First-principles data

r2SCAN+D3(BJ) gives ZrTi2O6 [Cm] (at 10 GPa) a volume of 10.9 Å³/atom.
DFT-r2SCAN predicts that Ca4YO(BO3)3 [Cm] (remark: signs depend on the cell's orientation) has a SHG coefficient d12 of 1.78 pm/V, a SHG coefficient d32 of 1.15 pm/V, a SHG coefficient d13 of -0.91 pm/V, a SHG coefficient d33 of -0.68 pm/V, a SHG coefficient d11 of -0.60 pm/V and a SHG coefficient d31 of -0.56 pm/V.
TM gives CKN [R3m] (pressure: 20 GPa) a m_e* of 0.63 m_e.
r2SCAN+U+rVV10 predicts that C14H26Mo2N3NaO17 [P1] has a shear elastic modulus of 9.5 GPa, a Young's modulus of 24.7 GPa, a Poisson's ratio σ of 0.30, a D_calc of 2.14 g/cm³, a B of 20.1 GPa and a universal elastic anisotropy index of 1.1.
DFT-r2SCAN gives AgCa2In [P4/mmm] a spectral position of the reflectivity minimum of 550 nm and a reflectance at the dip of 42 %.
DFT-r2SCAN predicts that the (11-20) surface of LaDyAl2O6 [R32] has a surface energy σ of 1.54 J/m^2.
DFT-r2SCAN gives FeNi3 [I4/mmm] a DOS at E_F of 0.98 per eV per atom.
r2SCAN+rVV10 predicts that a cuprite Cu2O (111)/rhombohedral Al4C3 (0001) stack has a W_sep of 1.39 J/m^2, a shortest interfacial contact distance of 1.87 Å and a dipole potential step across the interface of 0.781 eV.
DFT-r2SCAN predicts that Hg2INaO2 [P6222] has a first-order pressure coefficient of the electronic gap of 18.6 meV/GPa, a calculated volume deformation potential of the band gap a_V of -0.64 eV, a calculated volume deformation potential of the minimum direct band gap of 0.97 eV and a B of 34.5 GPa.
r2SCAN+rVV10 shifted to the HSE06 gap predicts that Br2ClMgTl [P4/mmm] has a refractive index n (λ → ∞) of 1.99, an electronic part of the relative permittivity (ε_el) of 3.95, a refractive index at 589 nm of 2.05, a Δn (long-wavelength limit) of 0.008, an optical anisotropy Δn (589 nm) of 0.011 and an Abbe value of 24.
DFT-r2SCAN predicts that a (001) slab of CClN2Sm [P21/m] has a surface energy σ of 0.36 J/m^2.
r2SCAN+SOC gives n-type carriers in Be2MgS3 [Cc] a thermopower at 300 K for a doping level of 1e+18 cm⁻³ of -380 μV/K, a thermopower at 300 K for a doping level of 1e+19 cm⁻³ of -191 μV/K and a thermopower at 300 K for a doping level of 1e+20 cm⁻³ of -62 μV/K.
r2SCAN+rVV10 gives a cubic SrF2 (111)/orthorhombic LaAsTe (100) stack a W_sep of 0.443 J/m^2, a shortest interfacial contact distance of 2.60 Å and a dipole potential step across the interface of -0.334 eV.
DFT-r2SCAN gives LaSiTi [P4/nmm] (remark: With all its spins parallel, the crystal lies 26 meV per spin above this order in r2SCAN, which is far more than in the model. So its spins don't follow the model, and none of these values can be relied on) an asymptotic Curie temperature of 308 K.
DFT-r2SCAN gives a (10-11) slab of Cu2Eu3P4Zn2 [P-3m1] (Eu (out of EuP) termination above Cu, P (out of EuP) and P) a mean tensile surface stress (τ_11 + τ_22)/2 of -0.1 N/m.
r2SCAN+rVV10 gives a cubic PbS (110)/cubic BaSnO3 (110) stack, fit 2 a W_sep of 1.04 J/m^2, a shortest interfacial contact distance of 2.73 Å and a dipole potential step across the interface of 0.312 eV.
DFT-r2SCAN gives Al2N3Zr [R3m] a volume of 11.1 Å³/atom.
DFT-r2SCAN gives Ba2Ga3MgZn4 [P-4m2] a DOS at E_F of 0.44 per eV per atom.
DFT-r2SCAN gives KC2N3 [P21/c] a formation energy from the elements of -0.26 eV/atom.
DFT-r2SCAN predicts that Sr2Mg3H10 [C2/m] has a volume of 11.5 Å³/atom.
DFT-r2SCAN gives Al3Mo2Ti4 [C2/m] an elastic modulus c11 of 199 GPa, an elastic modulus c12 of 122 GPa, an elastic modulus c13 of 86.4 GPa, an elastic modulus c22 of 201 GPa, an elastic modulus c23 of 109 GPa and an elastic modulus c33 of 232 GPa.
DFT-HSE06 predicts that AsBr6NiTl [P312] has a size of the largest magnetic moment inside any nickel atomic sphere of 1.65 Bohr magnetons.
DFT-HSE06 predicts that C9H10AgClN6O4 [P-1] has a calculated band gap of 3.48 eV.
r2SCAN+rVV10 with HSE06 band edges predicts that fcc Cu (110)/sillenite-type Bi12SiO20 (110) (remark: this method failed a lab check: a barrier's change between two metals on one substrate) has a Φ_Bp of 2.22 eV.